1. cubic ZnSe(110)/tetragonal CuGaSe2(110) junction: HSE06 hybrid DFT valence-band edge of ZnSe above that of CuGaSe2 -0.76 eV [experiment: the interface of ZnSe with CuGaSe2 (chalcopyrite): valence band offset 0.6 eV (in size, XPS)]
2. R-3c AlF3(0001) on R-3 ZnPdF6(0001): r2SCAN+rVV10 with HSE06 band edges valence-band edge of AlF3 above that of ZnPdF6 -0.43 eV, conduction-band edge of AlF3 above that of ZnPdF6 6.42 eV
3. hexagonal Al5C3N(0001)/cubic GaAs(110) junction: r2SCAN+rVV10 with HSE06 band edges valence-band edge of Al5C3N above that of GaAs 0.0586 eV, conduction-band edge of Al5C3N above that of GaAs 1.05 eV
4. M-LiTa3O8(110)/cubic CdS(110) junction: r2SCAN+rVV10 with HSE06 band edges valence-band edge of LiTa3O8 above that of CdS -2.15 eV, conduction-band edge of LiTa3O8 above that of CdS 0.644 eV
5. F-43m InAs(110) on F-43m AlSb(110): r2SCAN+rVV10 with HSE06 band edges valence-band edge of InAs above that of AlSb -0.16 eV [experiment: the interface of InAs with AlSb: valence band offset 0.11 eV (AlSb's edge is the higher, 300 K)]
6. TiO2(110) [P4_2/mnm]/orthorhombic BaZnOS(110) junction: r2SCAN+rVV10 with HSE06 band edges valence-band edge of TiO2 above that of BaZnOS -1.35 eV, conduction-band edge of TiO2 above that of BaZnOS -1.35 eV
7. orthorhombic InBr(010)/tetragonal SrTiN2(001) junction: r2SCAN+rVV10 with HSE06 band edges valence-band edge of InBr above that of SrTiN2 -0.28 eV, conduction-band edge of InBr above that of SrTiN2 -0.89 eV
8. P63/mmc InGaO3(10-10) on R3m ZrCl2(0001): r2SCAN+rVV10 with HSE06 band edges valence-band edge of InGaO3 above that of ZrCl2 -2.50 eV, conduction-band edge of InGaO3 above that of ZrCl2 -0.58 eV
9. tetragonal InGaP2(001) [zincblende (100)]/cubic AlAs(100) junction, lattice match 2: r2SCAN+rVV10 (remark: not checked against measurements) valence-band edge of InGaP2 above that of AlAs 0.20 eV, conduction-band edge of InGaP2 above that of AlAs -0.09 eV
10. trigonal CaMg2Bi2(0001)/cubic ZnTe(110) junction: r2SCAN+rVV10 with HSE06 band edges valence-band edge of CaMg2Bi2 above that of ZnTe 0.988 eV, conduction-band edge of CaMg2Bi2 above that of ZnTe -0.475 eV
11. rock-salt NiO(100)/cubic InP(100) junction: r2SCAN+rVV10 with HSE06 band edges valence-band edge of NiO above that of InP -1.14 eV, conduction-band edge of NiO above that of InP 2.11 eV
12. cubic ZnTe(110)/tetragonal CdZnTe2(100) [zincblende (110)] junction, lattice match 2: HSE06 hybrid DFT (remark: not checked against measurements) valence-band edge of ZnTe above that of CdZnTe2 -0.05 eV, conduction-band edge of ZnTe above that of CdZnTe2 0.46 eV
13. P4/nmm LaOBr(001) on P-3m1 TiS2(0001): r2SCAN+rVV10 with HSE06 band edges valence-band edge of LaOBr above that of TiS2 -1.52 eV, conduction-band edge of LaOBr above that of TiS2 2.89 eV
14. cubic Li2Te(111)/hexagonal WSe2(0001) junction, lattice match 2: r2SCAN+rVV10 with HSE06 band edges valence-band edge of Li2Te above that of WSe2 0.597 eV, conduction-band edge of Li2Te above that of WSe2 2.10 eV
15. cubic KCl(100)/orthorhombic MgB4(101) junction: r2SCAN+rVV10 with HSE06 band edges valence-band edge of KCl above that of MgB4 -4.94 eV, conduction-band edge of KCl above that of MgB4 0.981 eV
16. P-3m1 SrZn2P2(10-11) on P-3m1 BaMg2Bi2(10-11): r2SCAN+rVV10 with HSE06 band edges valence-band edge of SrZn2P2 above that of BaMg2Bi2 -0.516 eV, conduction-band edge of SrZn2P2 above that of BaMg2Bi2 0.359 eV